## tetragonal BaLa3Ag4 in P4/mmm
DFT (r2SCAN) results
interband imaginary permittivity ε″ at 0.5 eV: 37
interband imaginary permittivity ε″ at 0.75 eV: 23
interband imaginary permittivity ε″ at 1 eV: 19
interband imaginary permittivity ε″ at 1.25 eV: 13
interband imaginary permittivity ε″ at 1.5 eV: 10
interband imaginary permittivity ε″ at 2 eV: 14

## V5Mn4Rh in P4/mmm
DFT (r2SCAN) results
interband imaginary permittivity ε″ at 3 eV: 21
interband imaginary permittivity ε″ at 5 eV: 10